Simulation summary

Compound & Symmetry & Method & Enthalpy of formation [eV atom⁻¹] & observed \\
\hline
HfZn5 & Cmmm & r²SCAN & -0.14 & - \\
Pb2BiAuTe2S3 & Pmmn & r²SCAN+rVV10 & -0.44 & - \\
MoZn5 & Cmmm & r²SCAN & 0.00 & - \\
CaPdAl2Ge & I4mm & GAM & -0.22 & - \\
Ga2VCl8 & C2/c & r²SCAN+U+rVV10 & -1.39 & - \\
ordered In0.75Ga0.25 & P4/mmm & r²SCAN & 0.06 & - \\
K2MgS2 & Ibam & HSE & -1.41 & - \\
Re5Al & Cmmm & optB88-vdW & 0.08 & - \\
SrO2 & C2/c & r²SCAN & -2.10 & SrO2 (I4/mmm): formation enthalpy = -153.6 kcal/mol (298 K) \\
Be3Zr2O7 & P-421m & r²SCAN & -3.25 & - \\
ordered Ti0.25Zr0.75O2 & P-4m2 & MACE-MPA-0 (machine-learned potential) & -3.34 & - \\
ZrVCo2 & Pnma & r²SCAN & -0.07 & - \\